Computed values

crystal; symmetry; theory; remark; result
triclinic RuIrAs3S; P-1, #2; r2SCAN; -; magnetic moment 0.00 μB/formula unit
orthorhombic PrBr3; Cmcm, #63; r2SCAN+D3(BJ); another spin order may be lower; magnetic moment 2.0 μB/formula unit
hexagonal ScCu2Zn9; P6/mmm, #191; r2SCAN; -; total magnetic moment 0.19 μB per formula unit
tetragonal MnCoSe2; P-4m2, #115; r2SCAN-L; "doubtful; other calculations of this phase find no net moment"; total magnetic moment per formula unit 1.99 μ_B
rhombohedral MnPt4Cu3; R-3m, #166; r2SCAN; -; net magnetisation 0.00 μB per formula unit
β-Mg3As2; -; r2SCAN; -; total spin moment 0.00 μB/formula unit
Ni5B2; C2/c; r2SCAN; -; net moment per formula unit 0.00 μB
orthorhombic Mn2SnO4; Cmmm, #65; PBEsol; -; total magnetic moment per formula unit 0.00 μ_B
hexagonal Co6AgNi; P-6m2, #187; revTPSS; another spin order may be lower; magnetic moment 11.17 μB/formula unit
HfZr2Co3; P-3m1; HISS; "doubtful; another spin order may be lower"; net moment 2.89 μB/formula unit
triclinic ReSeS; P-1, #2; r2SCAN+rVV10; -; total magnetic moment per formula unit 0.00 μB
cubic FePtAl2; Fm-3m, #225; r2SCAN; -; net magnetisation 0.00 μB per formula unit
rhombohedral LiMo3Re3Te8; R3, #146; r2SCAN+rVV10; -; magnetic moment 0.00 μB per formula unit
Fe7Co8Sn; I4/mmm; r2SCAN; -; magnetic moment 35.15 μB/formula unit
tetragonal Ga2TeSe4; I4/m, #87; r2SCAN; -; total magnetic moment 0.00 μB per formula unit
monoclinic LiNi3AlO5; C2/m, #12; r2SCAN+U; -; total spin moment 0.00 μB per formula unit
Ba2RuPbS6; P4/mmm; r2SCAN; another spin order may be lower; total magnetic moment per formula unit 3.14 μB
tetragonal Am2Bi; I4/mmm, #139; r2SCAN+rVV10; -; total magnetic moment 14.63 μB per formula unit
monoclinic LaY2Co4Ga2; C2/m, #12; TASK; -; magnetic moment per formula unit 5.20 μB
cubic Cu3MnTe4; P-43m, #215; r2SCAN+rVV10; -; net magnetisation 0.00 μB per formula unit
La3EuIr2Si6; P6/mmm; r2SCAN; -; total spin moment per formula unit 0.00 μB
monoclinic Ti4O; P2/c, #13; r2SCAN; -; total magnetic moment per formula unit 0.00 μB
CeTiN2; C2/m; r2SCAN; the magnetic order is undecided; magnetic moment 0.1 μB/formula unit
Cu5O2(SeO3)2Cl2; P21/c; r2SCAN+U; -; magnetic moment 0.00 μB/formula unit